cubic rhenium cobalt germanide ReCo2Ge (Fm-3m, no. 225) by DFT-r2SCAN -> atomic volume 12.7 Å3/atom
orthorhombic thallium indium oxide TlInO2 (Ima2, no. 46) by DFT-r2SCAN -> B_0 48 GPa
hexagonal zirconium tin phosphide Zr5Sn3P(10-10) slab (P6_3/mcm, no. 193), terminated by Sn over Zr by DFT-r2SCAN -> average surface stress (f_xx + f_yy)/2 (positive in tension) 2.8 N/m
monoclinic rubidium cerium plutonium sulfide Rb3CePu2S6 (C2/m, no. 12) by r2SCAN+rVV10 -> ΔE_hull 0.0 meV/atom, cohesive energy E_c 4.74 eV per atom, density 5.18 g/cm³, spin-orbit-corrected formation energy per atom -2.000 eV per atom